DFT results

SrCuBr4 (space group I4/mcm) by SevenNet-l3i5 (machine-learned potential) → cell volume V (Z = 4) 728.0 Å³
Ir3Li (space group P4/mmm) by DFT-PBEsol → cell volume V 54.01 Å³, number of atoms in the cell 4